At the r2SCAN level, the ZrNb3(PO4)6(10-14) surface in R3 (terminated by Nb2O4 over O and, on the other side, terminated by ZrNbO4 over O) shows a mean surface energy of 1.17 J/m² and a mean tensile surface stress averaged over directions of 0.3 N/m.

At the HSE06 level, the La2Fe2O3S2(100) surface in I4/mmm (slab thickness = 3.9 Å) shows a surface electron affinity of 3.63 eV.

According to r2SCAN, MgPd2Ga5 in Immm has a states at the Fermi level per eV per atom of its element (Pd 4d) of 0.17, a states at the Fermi level per eV per atom of its element (Ga 4s) of 0.088 and a states at the Fermi level per eV per atom of its element (Ga 4p) of 0.27.

At the r2SCAN level, Rh4Cu3Sb in I4/mmm shows a nearest neighbours (Rh–Cu) of 2.55 Å and a nearest neighbours (Rh–Sb) of 2.63 Å.